Ca8Pd2Pt (Cm) by DFT (r2SCAN) -> minimum calcium–palladium bond distance d<sub>min</sub> 2.87 Å, minimum calcium–platinum bond distance d<sub>min</sub> 2.96 Å
C7H17Br2MnNO4 (P21) by r2SCAN+rVV10 -> minimum hydrogen–oxygen bond distance d<sub>min</sub> 0.98 Å, minimum nitrogen–hydrogen bond distance d<sub>min</sub> 1.03 Å, minimum hydrogen–carbon bond distance d<sub>min</sub> 1.09 Å, minimum carbon–oxygen bond distance d<sub>min</sub> 1.25 Å, minimum manganese–oxygen bond distance d<sub>min</sub> 2.15 Å, minimum hydrogen–bromine bond distance d<sub>min</sub> 2.29 Å
Na2LaAcTe4 (P2/m) by r2SCAN+rVV10 -> minimum lanthanum–tellurium bond distance d<sub>min</sub> 3.24 Å, minimum sodium–tellurium bond distance d<sub>min</sub> 3.25 Å, minimum actinium–tellurium bond distance d<sub>min</sub> 3.31 Å
Sr2Mg3F10 (C2/m) by DFT (r2SCAN) -> minimum magnesium–fluorine bond distance d<sub>min</sub> 1.92 Å, minimum strontium–fluorine bond distance d<sub>min</sub> 2.45 Å
HoTb<sub>2</sub>Tl<sub>3</sub>Se<sub>6</sub> (C2/m, No. 12) by r2SCAN+rVV10 -> minimum holmium–selenium bond distance d<sub>min</sub> 2.85 Å, minimum terbium–selenium bond distance d<sub>min</sub> 2.87 Å, minimum thallium–selenium bond distance d<sub>min</sub> 3.28 Å
MnLaSe<sub>3</sub> (Pnma, No. 62) by DFT (r2SCAN) -> minimum manganese–selenium bond distance d<sub>min</sub> 2.53 Å, minimum lanthanum–selenium bond distance d<sub>min</sub> 3.11 Å
In<sub>3</sub>Ag<sub>4</sub>Sc<sub>2</sub> (P-3m1, No. 164) by DFT (r2SCAN) -> minimum silver–indium bond distance d<sub>min</sub> 2.86 Å, minimum scandium–silver bond distance d<sub>min</sub> 2.86 Å
IrRh<sub>4</sub>Fe<sub>5</sub> (P4/mmm, No. 123) by DFT (r2SCAN) -> minimum iron–rhodium bond distance d<sub>min</sub> 2.59 Å, minimum iron–iridium bond distance d<sub>min</sub> 2.60 Å
BiLiNaRb (R3m, No. 160) by r2SCAN+rVV10 -> minimum lithium–bismuth bond distance d<sub>min</sub> 2.97 Å, minimum sodium–lithium bond distance d<sub>min</sub> 3.13 Å, minimum rubidium–sodium bond distance d<sub>min</sub> 3.56 Å
KP (P212121) by r2SCAN+rVV10 -> NN P–P separation 2.24 Å, minimum potassium–phosphorus bond distance d<sub>min</sub> 3.17 Å
Ga<sub>3</sub>InLa<sub>3</sub> (C2/m, No. 12) by DFT (r2SCAN) -> NN Ga–Ga separation 2.62 Å, minimum indium–gallium bond distance d<sub>min</sub> 2.79 Å, minimum lanthanum–gallium bond distance d<sub>min</sub> 3.20 Å
ZnTiSc<sub>2</sub>C (P4/mmm, No. 123) by DFT (r2SCAN) -> minimum titanium–carbon bond distance d<sub>min</sub> 2.09 Å, minimum scandium–carbon bond distance d<sub>min</sub> 2.24 Å, minimum scandium–zinc bond distance d<sub>min</sub> 3.06 Å
Cu<sub>2</sub>SrSi<sub>2</sub> (I4/mmm, No. 139) by DFT (r2SCAN) -> minimum copper–silicon bond distance d<sub>min</sub> 2.43 Å, minimum strontium–silicon bond distance d<sub>min</sub> 3.20 Å
lacunar spinel Nb<sub>4</sub>GaS<sub>8</sub> by DFT (r2SCAN) -> minimum gallium–sulfur bond distance d<sub>min</sub> 2.30 Å, minimum niobium–sulfur bond distance d<sub>min</sub> 2.41 Å
Ta<sub>4</sub>Ba<sub>3</sub>O<sub>12</sub> (Im-3m, No. 229) by DFT (r2SCAN) -> minimum tantalum–oxygen bond distance d<sub>min</sub> 2.02 Å, minimum barium–oxygen bond distance d<sub>min</sub> 2.82 Å
Mg2Ga8Al (P4/mmm) by DFT (r2SCAN) -> minimum gallium–aluminum bond distance d<sub>min</sub> 2.71 Å, NN Ga–Ga separation 2.87 Å, minimum magnesium–gallium bond distance d<sub>min</sub> 2.90 Å
ReTaCe<sub>2</sub>N<sub>6</sub> (P2<sub>1</sub>/c, No. 14) by DFT (r2SCAN) -> minimum rhenium–nitrogen bond distance d<sub>min</sub> 1.99 Å, minimum tantalum–nitrogen bond distance d<sub>min</sub> 2.05 Å, minimum cerium–nitrogen bond distance d<sub>min</sub> 2.37 Å
RhSe<sub>2</sub> (Pnma, No. 62) by DFT (r2SCAN) -> minimum rhodium–selenium bond distance d<sub>min</sub> 2.43 Å